DFT results

formula, space group, system, method, remark, total (electronic + ionic) dielectric constant
hexagonal ordered MoSe1.5S0.5, P-6m2, -, r2SCAN and r2SCAN+rVV10, -, 13.0
Ba3Sc2O5Te, P4/mmm, -, r2SCAN, -, 22.3
NH4Ni(HCO2)Cl2, C2/c, -, r2SCAN+U+rVV10 and HSE06, -, 5.4
ScGa7N8, Cm, -, r2SCAN, -, 10.5
trigonal Eu2H3Br, P-3m1, -, r2SCAN and HSE06, -, 13.0
monoclinic Na3SiO3(OH)·H2O, P21/c, -, r2SCAN, -, 5.7
triclinic C6H28N6S6Sn2, P-1, -, PBEsol, -, 6.0
YMoN3, Ama2, "+1.5% biaxial strain in the (010) plane, other dimensions held", PBEsol, doubtful, 29.9